Computed values

compound & space group & theory & result \\
\hline
spinel MgAl2S4 & - & DFT-r2SCAN & unit cell volume 1056 Å³; number of atoms in the cell 56; volume per atom 18.86 Å³ \\
tetragonal Hg2PbS2Se & I-4m2 & PET-OMAD-S (machine-learned potential) & volume of the conventional unit cell 353.1 Å³; number of formula units Z 2; volume per atom 29.43 Å³ \\
monoclinic YAgHfTe4 (yttrium silver hafnium telluride) & P2/m & r2SCAN+rVV10 & volume of the conventional unit cell (Z = 2) 432.5 Å³ \\
tetragonal La2NiRh4As3 (lanthanum nickel rhodium arsenide) & P-4m2 & DFT-r2SCAN & cell volume V 180.9 Å³; number of atoms in the cell 10 \\
monoclinic intermetallic Cu5In & C2/m & DFT-HSE06 & cell volume V (12 atoms) 162.9 Å³ \\
Hf2ZrS6 & Cm & r2SCAN0 & unit-cell volume (18 atoms) 408.8 Å³ \\
tetragonal intermetallic Cr8Co & I4/mmm & DFT-r2SCAN & conventional cell volume 204.6 Å³; number of formula units Z 2; volume per atom 11.37 Å³ \\
monoclinic InGa3Sb3As & Cm & DFT (LDA) & volume of the unit cell 443.4 Å³; number of formula units Z 2 \\
NaSrBi6 & Fm-3m & r2SCAN+rVV10 & unit cell volume 980.8 Å³; number of atoms in the cell 32 \\
tetragonal SnCdS2 (tin cadmium sulfide) & P4/mmm & PET-MAD-S 1.6 (machine-learned potential) & unit-cell volume 89.48 Å³; number of formula units Z 1 \\
rhombohedral ZnMnTi2O6 (zinc manganese titanium oxide) & R-3 & r2SCAN+U & conventional cell volume (hexagonal axes) 637.2 Å³; number of formula units Z 6 \\
FeCoNi2 & I4/mmm & DFT-PBEsol & conventional cell volume 84.69 Å³; number of atoms in the cell 8 \\
monoclinic Zn3In2GeO8 & Cm & SevenNet-0 (machine-learned potential) & unit cell volume 343.9 Å³; number of formula units Z 2 \\
CoNi3Si4 & Pmc21 & DFT-r2SCAN & unit-cell volume (16 atoms) 188.7 Å³ \\
ErGa3 & Pm-3m & DFT-r2SCAN & unit cell volume 74.24 Å³; number of formula units Z 1 \\
trigonal Ge2Ga2S5 & P-3m1 & DFT (LDA) & cell volume V (Z = 1) 163.6 Å³ \\